When AuKO₂ in Cmcm, no. 63 is calculated with HSE, the calculated Eg (direct) is 3.73 eV. When Fe₂O₅P in C2/c, no. 15 is calculated with HSE, the calculated Eg (direct) is 0.99 eV and the volumetric mass density is 4.13 g cm⁻³. In experiments on Fe2O5P (α, Pnma), the density is 4.039 g/cm³ (single crystal). We ran r²SCAN on Fe₂LiRb₂S₄ in C2/m, no. 12 and found that its calculated Eg (direct) is 1.22 eV. When CsBO₃H₂ in P4bm, no. 100 is calculated with HSE, the calculated Eg (direct) is 6.95 eV. When Ga₃AsP₂ in I-4m2, no. 119 is calculated with HSE, the calculated Eg (direct) is 2.18 eV. We ran GGA-PBEsol on ScKSe₂ in R-3m, no. 166 and found that its calculated Eg (direct) is 1.94 eV. When Al₂MnTe₄ in I-4, no. 82 is calculated with r²SCAN, the calculated Eg (direct) is 1.95 eV. We ran HSE06+D3 on ScSI in Pmmn, no. 59 and found that its calculated Eg (direct) is 2.57 eV, its volumetric mass density is 4.06 g cm⁻³ and its decomposition energy (negative if stable) is -4 meV per atom.